Simulation summary

formula, symmetry, case, functional, remark, result
BaCu2CrS4, "I222, #23", -, DFT-r2SCAN, -, mean Bader atomic volume of barium 27.1 Å³; mean Bader atomic volume of copper 15.9 Å³; mean Bader atomic volume of chromium 10.5 Å³; mean Bader atomic volume of sulfur 27.6 Å³
BaMg2F7, "Cmmm, #65", -, DFT-r2SCAN, -, energy above the ground-state hull 97 meV atom⁻¹; cohesive energy per atom 4.64 eV per atom; mass density 4.08 g/cm³
MoWSb3, Cm, at 1 GPa, PET-OMat-S (machine-learned potential), -, volume per atom 21 Å3/atom
Hf2Pd2Ag2InAl, "P-4m2, #115", -, DFT-r2SCAN, -, bulk modulus B_0 145 GPa
Ni3Ag2IrCu9, "Cm, #8", -, HISS, -, theoretical electronic band gap 0.0 eV
LiScF4, I41/a, -, DFT-r2SCAN, -, volume per atom 10 Å3/atom
Ag2ThI8, "C2/m, #12", -, r2SCAN+rVV10, -, volume per atom 43 Å3/atom
PbLa3VO8, "Cmcm, #63", -, DFT-r2SCAN, -, rate of change of the band gap with pressure -36.8 meV/GPa; theoretical band gap volume deformation potential 3.51 eV; incompressibility K 95.5 GPa
La2Te3 (lanthanum sesquitelluride), "R-3c, #167", -, r2SCAN+rVV10, -, volume per atom 41 Å3/atom
CdHgAsBr, "Pmma, #51", "2D sheet, 2 monolayers", HSE06+D3, -, theoretical electronic band gap 2.0 eV
Ge(001)/TiGe2(010) heterointerface with Al atoms occupying Ge sites, -, incorporated dose: 1.24x10^14 at/cm2, DFT-r2SCAN, the Fermi level reaches a band edge; an idealized interface; this method failed its lab check, "Δφ_Bn, doped minus clean interface 0.08 eV"
Au3GaBi2, I4/mmm, -, DFT-r2SCAN, -, average DOS within approximately ±0.2 eV of the Fermi level 0.407 states/eV per atom
LiYCu2P2, "P-3m1, #164", -, HSE06 + spin-orbit coupling, -, intrinsic σ/τ at 300 K 39 ×10¹⁸ per Ω m s; intrinsic σ/τ at 600 K 40 ×10¹⁸ per Ω m s; intrinsic σ/τ at 900 K 44 ×10¹⁸ per Ω m s
MgPd8Au2, C2/m, -, DFT-r2SCAN, -, net spin moment with SOC 0.69 μB per formula unit
ordered CoAl0.75Ga0.25, "P4/mmm, #123", under 10 GPa, DFT-PBEsol, -, average DOS within approximately ±0.2 eV of the Fermi level 0.466 states/eV per atom
Au2SnAs, R-3m, -, DFT-r2SCAN, -, elastic stiffness C11 122 GPa; elastic stiffness C12 72.0 GPa; elastic stiffness C13 90.2 GPa; elastic stiffness C33 109 GPa; elastic stiffness C44 42.4 GPa; elastic stiffness C14 24.4 GPa